{"compound": "ZrAl2", "space_group": "P6/mmm", "method": "DFT-PBEsol", "unit cell volume (3 atoms) [Å³]": 53.01}
{"compound": "Hg2ZnS3", "space_group": "Cmc2_1", "method": "r2SCAN+rVV10", "unit-cell volume [Å³]": 558.2, "number of atoms in the cell": 24, "volume per atom [Å³]": 23.26}
{"compound": "Fe3Sn", "space_group": "Pm-3m", "method": "DFT-PBEsol", "volume of the conventional unit cell [Å³]": 53.04, "number of atoms in the cell": 4, "volume per atom [Å³]": 13.26}
{"compound": "BaCo2Ge2", "space_group": "I4/mmm", "method": "DFT (r2SCAN)", "volume of the unit cell [Å³]": 195.7, "number of atoms in the cell": 10}